Computed values

Crystal	Symmetry	Method	Result
BaFeF4	Cmc21	B3LYP	unit cell volume 384.0 Å³; number of atoms in the cell 24
Si3GeO8	No. 148	rigid-ion Morse (force field)	unit cell volume (hexagonal axes) 296.8 Å³; number of formula units Z 3